TiAl2Si in P4/nmm by DFT-PBE -> net magnetization 0.00 μB/atom
TiGeO4 in P21212 by hybrid DFT (HSE06) -> calculated smallest direct band-gap energy E_g,dir 3.95 eV
TiZnLi₂O₄ in I-4 by DFT (r2SCAN) -> largest squared coupling factor of the longitudinal thickness mode 1.6 %, highest longitudinal piezoelectric charge constant 3.7 pC/N, highest longitudinal piezoelectric stress constant 0.42 C/m2, largest thin-film transverse piezoelectric coefficient e31,f 0.41 C/m2, largest g_33 over all crystal orientations 54.1 mV m/N, (e31,f²/ε)_max 2.3 GPa
HgBr₂ in P-3m1 by r²SCAN+rVV10 -> net magnetization 0.00 μB/atom